Calculated properties

When trigonal Ti4Cd2Zn2B7 in P-3m1 is calculated with r²SCAN, the unit cell volume is 341.4 Å³ and the number of formula units Z is 2.
When trigonal Pb2Hg4STe5 in P3m1 is calculated with LDA, the unit cell volume is 418.4 Å³ and the number of formula units Z is 1.